| formula | space group | case | functional | remark | E_vac − E_VBM [eV] |
|---|---|---|---|---|---|
| cubic strontium hafnate(1 1 0) surface | - | terminated by half a plane of O over SrHfO, from the bulk band edges | r²SCAN | - | 6.33 |
| 1T-HfS2 | P-3m1 | (0001) surface | r²SCAN+rVV10 | - | 6.68 |
| hexagonal tungsten bronze iron(III) fluoride(1 1 0) surface | - | - | r²SCAN+U | - | 10.17 |
| K3O(NO2) | I4cm | (110) surface, ending in K over K2O2, from the bulk band edges | r²SCAN | - | 2.36 |
| YAg₃Te₃(21̄1̄6) surface | R3̄, #148 | terminated by Ag₂Te₂ over AgTe, from the bulk band edges | HSE | - | 5.28 |
| Rb2NaCoF6 | Immm | (110) surface, ending in F over 2 Rb, from the bulk band edges | r²SCAN+U | - | 6.51 |
| CuMg4O5 | C2/m | (401) surface, ending in O over CuMg4O3, from the bulk band edges | r²SCAN | - | 4.44 |
| Zr₃SiO₈(0 0 1) surface | I4̄2m, #121 | terminated by 2 O over ZrSi, from the bulk band edges | HSE | - | 8.66 |
| CdP4 | P21/c | (100) surface | r²SCAN | - | 4.11 |
| NiWO4 | P21/c | (001) surface, 7.5 Å film | r²SCAN | doubtful: the cell's symmetry or starting geometry may have kept it from a lower structure | 6.82 |
| CoTiO3 | R-3 | (10-11) surface, ending in O over Co, from the bulk band edges | r²SCAN+U | - | 6.31 |
| Sr3HfTi2O9 | P-3m1 | (10-10) surface, ending in half a plane of O over SrTiO, 2 O and SrHfO, from the bulk band edges | HSE | - | 7.45 |
| Cd₄TeSeS₂(0 0 1) surface | I4̄2m, #121 | terminated by half a plane of Cd over 2 S, from the bulk band edges | r²SCAN+rVV10 | - | 5.66 |
| antimony trioxide(1 0 0) surface | Pccn, #56 | terminated by Sb over O, from the bulk band edges | HSE | - | 5.61 |
| BaSr₂TiO₅(0 0 1) surface | Immm, #71 | terminated by Sr over 2 O, from the bulk band edges | HSE | - | 2.69 |
| FePS(1 0 0) surface | P2₁/c, #14 | terminated by S over Fe, from the bulk band edges | HSE | - | 6.49 |
| TiSn4S5Se5 | - | sheet | r²SCAN | doubtful | 6.25 |
| C₂₄H₂₆Cd₂N₄O₁₀(0 1 0) surface | P1̄, #2 | terminated by H (out of HO) over H (out of CH₂O₂), CH (out of CH₂), H (out of CH₂), Cd, CHO₂ (out of CH₂O₂), O (out of HO) and HN, from the bulk band edges | r²SCAN+rVV10 | - | 5.89 |
| NaLaTiO4 | P4/nmm | (102) surface, ending in Na over O, from the bulk band edges | r²SCAN | - | 5.42 |
| Ca₄Nb₂O₉(1 0 1̄) surface | P2₁/c, #14 | terminated by O over CaO₂, from the bulk band edges | r²SCAN | - | 7.05 |
| strontium metavanadate(0 0 1) surface | Pnma, #62 | terminated by O over O and VO, from the bulk band edges | HSE | - | 8.26 |
| Mg₂InPN₄(1 1 0) surface | Pmn2₁, #31 | terminated by In over N, from the bulk band edges | HSE | - | 4.90 |
| NbOF | P63mc | (21-30) surface | r²SCAN+rVV10 | - | 4.28 |
| Rb₂TeCl₂Br₄(1 0 1) surface | I4/m, #87 | 12.2 Å film | HSE | - | 6.57 |
| tellurium trioxide | - | N_{O} defect in a sheet, 1 in 24 | HLE17 | doubtful | 10.71 |
| Sr₂MgRhO₆(0 0 1) surface | I4/m, #87 | terminated by Sr₂O₂ over MgRhO₄, from the bulk band edges | HSE | - | 5.30 |
| Ga4NP3 | P3m1 | (11-20) surface, 5.5 Å film | HSE | - | 6.04 |
| BaGa₂B₂O₇(1 1 1) surface | Cmcm, #63 | terminated by half a plane of O over GaB, O, O, half a plane of O and BO, from the bulk band edges | HSE | - | 8.60 |
| CuNbO₃(1 1 0) surface | C2/m, #12 | terminated by O over O and Cu, from the bulk band edges | r²SCAN | - | 5.81 |
| PtAu(SO₄)₂(1 0 1̄) surface | C2/m, #12 | terminated by O over 3 O, from the bulk band edges | HSE | - | 7.86 |
| Ag₂CuPSe₄(1 1 0) surface | I4̄, #82 | terminated by Se over AgCu, from the bulk band edges | r²SCAN | - | 6.01 |
| La₂Si₃O₉(1 0 0) surface | C2/m, #12 | terminated by O over LaO, from the bulk band edges | HSE | - | 7.11 |